{"compound": "monoclinic zirconium(IV) oxide", "space_group": "#14", "system": "nearest-neighbor Y_Zr–Sc_Zr pair", "method": "hybrid DFT (HSE06)", "association energy for Fermi energy at mid-gap (positive means attraction) [eV]": -0.14, "association energy for Fermi energy at the conduction band edge (positive means attraction) [eV]": -0.14}
{"compound": "InGaZnO4", "space_group": "P2/m", "system": "Si on Ga's site next to Si on Ga's site, an ordered alloy", "method": "hybrid DFT (HSE06)", "association energy for Fermi energy at the valence band edge (positive means attraction) [eV]": 0.09, "association energy for Fermi energy at mid-gap (positive means attraction) [eV]": 0.09, "association energy for Fermi energy at the conduction band edge (positive means attraction) [eV]": 0.09, "association energy for neutral defects (positive means attraction) [eV]": 0.09}
{"compound": "bixbyite diindium trioxide", "system": "nearest-neighbor Zn_In–Ti_In pair", "method": "hybrid DFT (HSE06)", "association energy for Ti_In⁺¹ + Zn_In⁰ → (Ti_In–Zn_In)⁺¹ (positive means attraction) [eV]": 0.27, "association energy for Ti_In⁺¹ + Zn_In⁻¹ → (Ti_In–Zn_In)⁰ (positive means attraction) [eV]": 0.50}
{"compound": "gallium mononitride", "system": "nearest-neighbor Be_Ga–B_Ga pair", "method": "DFT (r2SCAN)", "association energy for B_Ga⁰ + Be_Ga⁰ → (B_Ga–Be_Ga)⁰ (positive means attraction) [eV]": 0.43, "association energy for B_Ga⁰ + Be_Ga⁻¹ → (B_Ga–Be_Ga)⁻¹ (positive means attraction) [eV]": -0.07}
{"compound": "alpha-aluminum(III) oxide", "system": "nearest-neighbor Zr_Al–Ti_Al pair", "method": "hybrid DFT (HSE06)", "association energy for Ti_Al⁺¹ + Zr_Al⁺¹ → (Ti_Al–Zr_Al)⁺² (positive means attraction) [eV]": -0.35, "association energy for Ti_Al⁰ + Zr_Al⁺¹ → (Ti_Al–Zr_Al)⁺¹ (positive means attraction) [eV]": 0.13, "association energy for Ti_Al⁰ + Zr_Al⁰ → (Ti_Al–Zr_Al)⁰ (positive means attraction) [eV]": 1.22, "association energy for Ti_Al⁻¹ + Zr_Al⁰ → (Ti_Al–Zr_Al)⁻¹ (positive means attraction) [eV]": 1.07, "association energy for Ti_Al⁻¹ + Zr_Al⁻¹ → (Ti_Al–Zr_Al)⁻² (positive means attraction) [eV]": 0.69}
{"compound": "zinc-blende CdTe", "space_group": "F-43m", "system": "Ga on Cd's site next to a vacancy of Te", "method": "hybrid DFT (HSE06)", "association energy for Ga_Cd⁺¹ + V_Te⁺² → (Ga_Cd–V_Te)⁺³ (positive means attraction) [eV]": -0.84, "association energy for Ga_Cd⁺¹ + V_Te⁰ → (Ga_Cd–V_Te)⁺¹ (positive means attraction) [eV]": 0.52, "association energy for Ga_Cd⁺¹ + V_Te⁰ + 2 e⁻ → (Ga_Cd–V_Te)⁻¹ (positive means attraction) [eV]": 0.72}
{"compound": "zinc monoxide", "system": "nearest-neighbor In_Zn–Cl_O pair", "method": "hybrid DFT (HSE06)", "association energy for Cl_O⁺¹ + In_Zn⁺¹ → (Cl_O–In_Zn)⁺² (positive means attraction) [eV]": -0.76}
{"compound": "tetragonal germanium(IV) oxide", "system": "nearest-neighbor N_O–N_O pair", "method": "PBE0", "remark": "the host may rearrange around N_O–N_O(+4); the host may rearrange around N_O(+4)", "association energy for N_O⁰ + N_O⁺⁴ → (N_O–N_O)⁺⁴ (positive means attraction) [eV]": 3.03}
{"compound": "rhombohedral perovskite lanthanum aluminium oxide", "system": "nearest-neighbor V_O–Si_Al pair", "method": "hybrid DFT (HSE06)", "association energy for Si_Al⁺¹ + V_O⁺² → (Si_Al–V_O)⁺³ (positive means attraction) [eV]": -0.07, "association energy for Si_Al⁺¹ + V_O⁺¹ → (Si_Al–V_O)⁺² (positive means attraction) [eV]": -0.06, "association energy for Si_Al⁺¹ + V_O⁰ → (Si_Al–V_O)⁺¹ (positive means attraction) [eV]": 0.16}
{"compound": "elemental silicon", "system": "nearest-neighbor Niᵢ–Ga_Si pair", "method": "hybrid DFT (HSE06)", "association energy for Ga_Si⁻¹ + Niᵢ⁰ + h⁺ → (Ga_Si–Niᵢ)⁰ (positive means attraction) [eV]": 0.68, "association energy for Ga_Si⁻¹ + Niᵢ⁰ → (Ga_Si–Niᵢ)⁻¹ (positive means attraction) [eV]": 0.05}
{"compound": "hafnium(IV) oxide", "space_group": "#29", "system": "nearest-neighbor V_Hf–Ti_Hf pair", "method": "PBE0", "remark": "Ti_Hf–v_Hf(-4) may not be converged; Ti_Hf–v_Hf can rearrange into a lower defect; v_Hf(-4) may not be converged; v_Hf can rearrange into a lower defect", "association energy for Ti_Hf⁰ + V_Hf⁻⁴ → (Ti_Hf–V_Hf)⁻⁴ (positive means attraction) [eV]": 0.55}
{"compound": "aluminium nitride", "system": "nearest-neighbor Ga_Al–Be_Al pair", "method": "hybrid DFT (HSE06)", "association energy for Be_Al⁰ + Ga_Al⁰ → (Be_Al–Ga_Al)⁰ (positive means attraction) [eV]": 0.02, "association energy for Be_Al⁻¹ + Ga_Al⁰ → (Be_Al–Ga_Al)⁻¹ (positive means attraction) [eV]": 0.03}
{"compound": "alpha-quartz SiO2", "space_group": "P3221", "system": "C on O's site next to interstitial Na", "method": "DFT (r2SCAN)", "remark": "C_O–Na_i(+3) may not be converged; the host may rearrange around C_O–Na_i(+3)", "association energy for C_O⁺² + Naᵢ⁺¹ → (C_O–Naᵢ)⁺³ (positive means attraction) [eV]": -1.58}
{"compound": "3C-SiC", "space_group": "F-43m", "system": "O on C's site next to O on C's site", "method": "hybrid DFT (HSE06)", "association energy for Fermi energy at the valence band edge (positive means attraction) [eV]": -1.60, "association energy for Fermi energy at mid-gap (positive means attraction) [eV]": -0.81, "association energy for Fermi energy at the conduction band edge (positive means attraction) [eV]": 0.70, "association energy for neutral defects (positive means attraction) [eV]": 0.70}
{"compound": "germanium", "system": "nearest-neighbor Sb_Ge–In_Ge pair", "method": "hybrid DFT (HSE06)", "association energy for In_Ge⁻¹ + Sb_Ge⁺¹ → (In_Ge–Sb_Ge)⁰ (positive means attraction) [eV]": 0.43}
{"compound": "HfZrO4", "space_group": "Pc", "system": "La on Zr's site next to a vacancy of O, an ordered alloy", "method": "DFT (r2SCAN)", "association energy for La_Zr⁰ + V_O⁺² → (La_Zr–V_O)⁺² (positive means attraction) [eV]": 0.94, "association energy for La_Zr⁻¹ + V_O⁺² → (La_Zr–V_O)⁺¹ (positive means attraction) [eV]": 1.28, "association energy for La_Zr⁻¹ + V_O⁺¹ → (La_Zr–V_O)⁰ (positive means attraction) [eV]": 1.07, "association energy for La_Zr⁻¹ + V_O⁰ → (La_Zr–V_O)⁻¹ (positive means attraction) [eV]": 0.36, "association energy for La_Zr⁻¹ + V_O⁻² → (La_Zr–V_O)⁻³ (positive means attraction) [eV]": 0.31}
{"compound": "zinc-blende ZnS", "space_group": "F-43m", "system": "Na on Zn's site next to Na on Zn's site", "method": "hybrid DFT (HSE06)", "association energy for Fermi energy at the valence band edge (positive means attraction) [eV]": 1.58, "association energy for Fermi energy at mid-gap (positive means attraction) [eV]": -0.50, "association energy for Fermi energy at the conduction band edge (positive means attraction) [eV]": -0.50, "association energy for neutral defects (positive means attraction) [eV]": 1.58}
{"compound": "gallium monoarsenide", "system": "nearest-neighbor Te_As–Te_As pair", "method": "hybrid DFT (HSE06)", "association energy for Te_As⁺¹ + Te_As⁺¹ → (Te_As–Te_As)⁺² (positive means attraction) [eV]": -0.29}
{"compound": "cuprite red copper oxide", "system": "nearest-neighbor Mg_Cu–Mg_Cu pair", "method": "hybrid DFT (HSE06)", "association energy for Fermi energy at the valence band edge (positive means attraction) [eV]": 0.14}
{"compound": "monoclinic gallium sesquioxide", "system": "nearest-neighbor V_Ga–S_O pair", "method": "hybrid DFT (HSE06)", "remark": "S_O–v_Ga can rearrange into a lower defect; v_Ga can rearrange into a lower defect", "association energy for Fermi energy at the conduction band edge (positive means attraction) [eV]": 0.64, "association energy for neutral defects (positive means attraction) [eV]": 4.09}
{"compound": "gallium(III) antimonide", "system": "nearest-neighbor V_Sb–Te_Sb pair", "method": "hybrid DFT (HSE06)", "remark": "the host may rearrange around Te_Sb–v_Sb(+2); Te_Sb–v_Sb can rearrange into a lower defect; v_Sb can rearrange into a lower defect", "association energy for Te_Sb⁺¹ + V_Sb⁺¹ → (Te_Sb–V_Sb)⁺² (positive means attraction) [eV]": 0.04}